Computed values

With r2SCAN with HSE06 band edges, we obtain for a Pt interstitial in bismuth platinate (#227) a photoluminescence linewidth at 300 K for recombination of a valence-band hole with the defect in charge state -3 of 0.44 eV.
Calculations on NiAl2S4 (P4122) (at 300 K) with r2SCAN meta-GGA yield a κL of 13 W/m·K, a lattice contribution to thermal conductivity in the isotopically pure limit of 13 W/m·K, a lattice thermal conductivity at a grain size of 100 nm of 5.4 W/m·K, a lattice contribution to the thermal diffusivity of 6.2 mm²/s, an isochoric volumetric heat capacity of 2.05 MJ/(m³ K) and a heat-capacity-weighted phonon–phonon linewidth in per cent of frequency of 0.85.
Calculations on B4 Ba1 O12 V3 (#1) with r2SCAN+U yield a formation energy relative to the convex hull of 73 meV/atom and a mass density of 4.16 g/cm³.
With r2SCAN meta-GGA, we obtain for CaO (F-43m) a magnetic moment per atom of 0.00 μ_B/atom.